DFT results

* MnCo₃ in P6̄m2: GGA-PBEsol (remark: doubtful) unit cell volume (Z = 1) 40.63 Å³
* NaYbP₂S₆ in P1̄: vdW-DF3-opt2 unit cell volume (20 atoms) 436.6 Å³
* RbNaDy2O4 in P63/mmc: GGA-PBEsol cell volume 243.8 Å³, number of atoms in the cell 16, volume per atom 15.24 Å³
* Cu₂₁OTe₁₆ in P1: r2SCAN meta-GGA unit cell volume 791.2 Å³, number of formula units Z 1, volume per atom 20.82 Å³
* C₁₄H₁₂Br₂S₃ in P2₁2₁2: r2SCAN+rVV10 cell volume V (62 atoms) 763.8 Å³
* CoAlF₅ in Immm: GGA-PBEsol cell volume (14 atoms) 161.4 Å³
* MgGa2C2 in P-3m1: r2SCAN meta-GGA unit cell volume 59.35 Å³, number of formula units Z 1, volume per atom 11.87 Å³
* w-BN: PET-OMAD-S (machine-learned potential) unit cell volume (Z = 2) 23.50 Å³